DFT results

Task: estimate the MS-B86bl result for AuLa2LiO2Te2 (P-4m2) (+1.5% biaxial strain in the (001) plane, other dimensions held).
Answer: strain energy Es 4.388 meV atom⁻¹ and half-trace of the in-plane stress tensor (compression negative) 2.362 GPa

Task: estimate the optPBE-vdW result for MoPt2Se5Te (Cm) (+1.5% uniaxial strain along [010], other dimensions held).
Answer: strain energy Es 1.705 meV atom⁻¹ and axial stress under uniaxial loading (tensile positive) 1.559 GPa

Task: estimate the BEEF-vdW result for Ge3SeTe2 (Pmmn) (+2.4% uniaxial strain along [100], other dimensions held).
Answer: strain energy Es 3.581 meV atom⁻¹ and axial stress under uniaxial loading (tensile positive) 1.736 GPa

Q: What does PET-OMat-S (machine-learned potential) give for Pt3S3Se2Te (Cm) (-1.6% biaxial strain in the (001) plane) (remark: doubtful: it relaxed to a cell whose proportions differ from the given one's by over 8%)?
A: The strain energy Es is 3.316 meV atom⁻¹ and the half-trace of the in-plane stress tensor (compression negative) is -1.482 GPa.

Task: estimate the PET-OMat-S (machine-learned potential) result for wurtzite SZn (P63mc) (+2.25% uniaxial strain along [1-100]).
Answer: strain energy Es 3.006 meV atom⁻¹ and axial stress under uniaxial loading (tensile positive) 2.067 GPa

Q: What does mBEEF give for FrYSe2 (R-3m) (+1.6% uniaxial strain along [11-20], other dimensions held)?
A: The strain energy Es is 1.440 meV atom⁻¹ and the axial stress under uniaxial loading (tensile positive) is 1.044 GPa.

Task: estimate the SevenNet-l3i5 (machine-learned potential) result for LaPdZn (Pnma) (+1% uniaxial strain along [001]) (remark: doubtful: it relaxed to a cell whose proportions differ from the given one's by over 8%).
Answer: strain energy Es 0.184 meV atom⁻¹ and axial stress under uniaxial loading (tensile positive) 0.270 GPa

Q: What does OFR2 give for B1 NSc (+1.5% biaxial strain in the (110) plane)?
A: The strain energy Es is 7.165 meV atom⁻¹ and the half-trace of the in-plane stress tensor (compression negative) is 7.077 GPa.

Task: estimate the SevenNet-l3i5 (machine-learned potential) result for monoclinic AlNbO4 (C2/m) (-1.5% uniaxial strain along [010]).
Answer: strain energy Es 2.019 meV atom⁻¹ and axial stress under uniaxial loading (tensile positive) -3.524 GPa

Task: estimate the PBEsol result for tetragonal scheelite BiVO4 (I41/a) (+2% biaxial strain in the (001) plane).
Answer: strain energy Es 6.588 meV atom⁻¹ and half-trace of the in-plane stress tensor (compression negative) 4.076 GPa

Q: What does PET-OMat-S+D3(BJ) (machine-learned potential) give for 4H-S2Sn (P63mc) (+2.25% shear strain between [1-100] and [11-20])?
A: The strain energy Es is 1.701 meV atom⁻¹ and the shear stress component is 1.054 GPa.

Q: What does MACE-MPA-0 (machine-learned potential) give for UCoAl4 (P-62m) (+3% uniaxial strain along [0001], other dimensions held)?
A: The strain energy Es is 8.335 meV atom⁻¹ and the axial stress under uniaxial loading (tensile positive) is 5.283 GPa.

Task: estimate the EAM (force field) result for PtAu4 (I4/m) (+0.75% biaxial strain in the (100) plane).
Answer: strain energy Es 0.879 meV atom⁻¹ and half-trace of the in-plane stress tensor (compression negative) 0.868 GPa

Q: What does MEAM (force field) give for Pt2Mo-type Ni2V (Immm) (+0.8% biaxial strain in the (010) plane) (remark: doubtful: it relaxed to a cell whose proportions differ from the given one's by over 8%)?
A: The strain energy Es is 2.409 meV atom⁻¹ and the half-trace of the in-plane stress tensor (compression negative) is 3.885 GPa.

Task: estimate the PET-OMat-S (machine-learned potential) result for Pd2Si3 (P63/mmc) (+1.2% uniaxial strain along [0001]).
Answer: strain energy Es 1.096 meV atom⁻¹ and axial stress under uniaxial loading (tensile positive) 1.790 GPa

Q: What does r2SCAN+D3(BJ) give for Sr2TeBr2 (R-3m) (+1.5% uniaxial strain along [0001])?
A: The strain energy Es is 0.387 meV atom⁻¹ and the axial stress under uniaxial loading (tensile positive) is 0.220 GPa.

Task: estimate the PBEsol result for InO (I4/mmm) (+2% biaxial strain in the (001) plane, other dimensions held).
Answer: strain energy Es 8.967 meV atom⁻¹ and half-trace of the in-plane stress tensor (compression negative) 3.950 GPa

Task: estimate the r2SCAN+D3(BJ) result for CIF3 (Cmc21) (+0.75% biaxial strain in the (010) plane).
Answer: strain energy Es -0.332 meV atom⁻¹ and half-trace of the in-plane stress tensor (compression negative) 0.109 GPa

Task: estimate the PBEsol result for Pb4S5Sn (R-3m) (+6.75% shear strain between [11-20] and [1-100]).
Answer: strain energy Es 12.70 meV atom⁻¹ and shear stress component 2.371 GPa

Q: What does LDA give for LiNbO3-type MgTiO3 (R3c) (+1% uniaxial strain along [11-20])?
A: The strain energy Es is 0.817 meV atom⁻¹ and the axial stress under uniaxial loading (tensile positive) is 2.645 GPa.

Task: estimate the SevenNet-l3i5 (machine-learned potential) result for BGe2Mn6 (P-62m) (+1% uniaxial strain along [11-20]).
Answer: strain energy Es 0.339 meV atom⁻¹ and axial stress under uniaxial loading (tensile positive) 0.925 GPa

Task: estimate the MACE-MPA-0 (machine-learned potential) result for cubic perovskite F3NiTl (+1% biaxial strain in the (110) plane).
Answer: strain energy Es 1.085 meV atom⁻¹ and half-trace of the in-plane stress tensor (compression negative) 1.208 GPa

Q: What does MEAM (force field) give for MoPd8 (I4/mmm) (+0.75% biaxial strain in the (001) plane)?
A: The strain energy Es is 0.759 meV atom⁻¹ and the half-trace of the in-plane stress tensor (compression negative) is 1.088 GPa.

Q: What does r2SCAN give for In2GaAlP4 (Pm) (-3% uniaxial strain along [010], other dimensions held)?
A: The strain energy Es is 9.401 meV atom⁻¹ and the axial stress under uniaxial loading (tensile positive) is -4.465 GPa.

Task: estimate the PBEsol result for Pb5S2Se3 (I4/mmm) (+3% biaxial strain in the (001) plane).
Answer: strain energy Es 20.72 meV atom⁻¹ and half-trace of the in-plane stress tensor (compression negative) 3.719 GPa

Q: What does PBEsol give for As2Ba3Be3H3P (R3) (+0.8% biaxial strain in the (10-10) plane)?
A: The strain energy Es is 0.704 meV atom⁻¹ and the half-trace of the in-plane stress tensor (compression negative) is 1.037 GPa.

Q: What does PET-OMat-S (machine-learned potential) give for AuPdZn (Cm) (-0.75% biaxial strain in the (001) plane)?
A: The strain energy Es is 1.009 meV atom⁻¹ and the half-trace of the in-plane stress tensor (compression negative) is -1.340 GPa.

Q: What does SevenNet-l3i5 (machine-learned potential) give for Zr2NiGeSi (C2/m) (+2.4% biaxial strain in the (001) plane, other dimensions held)?
A: The strain energy Es is 18.79 meV atom⁻¹ and the half-trace of the in-plane stress tensor (compression negative) is 7.127 GPa.

Q: What does PET-OMat-S (machine-learned potential) give for MoTa4Ti (C2/m) (+1.5% uniaxial strain along [100])?
A: The strain energy Es is 1.709 meV atom⁻¹ and the axial stress under uniaxial loading (tensile positive) is 2.067 GPa.

Q: What does r2SCAN+D3(BJ)+SOC give for Na5NpO6 (C2/m) (+2.25% biaxial strain in the (100) plane)?
A: The strain energy Es is 5.117 meV atom⁻¹ and the half-trace of the in-plane stress tensor (compression negative) is 2.808 GPa.

Task: estimate the PET-OMat-S (machine-learned potential) result for AlAsGa2Sb2 (P3m1) (+2.25% uniaxial strain along [0001], other dimensions held).
Answer: strain energy Es 4.498 meV atom⁻¹ and axial stress under uniaxial loading (tensile positive) 2.231 GPa

Task: estimate the PET-OMat-S (machine-learned potential) result for rock salt OZn (+0.5% uniaxial strain along [001]).
Answer: strain energy Es 0.061 meV atom⁻¹ and axial stress under uniaxial loading (tensile positive) 0.424 GPa